First-principles data

Task: estimate the r2SCAN meta-GGA result for BiAsO4 (P21/c) (remark: without LO-TO splitting).
Answer: highest zone-center phonon frequency 845 cm-1